OFR2 run on Mo2P3 in #187, +2.25% (0001) biaxial strain finished: volume = 16 Å³/atom
r2SCAN+rVV10 run on Hf2NbSe2Te4 in #156 finished: volume = 28 Å³/atom
GFN1-xTB (tight binding) run on PbGe2Si5 in #25, +1.2% strain applied along the [001] axis finished: volume = 25 Å³/atom
r2SCAN+rVV10 run on NaTlHfCl6 in #163 finished: volume = 29 Å³/atom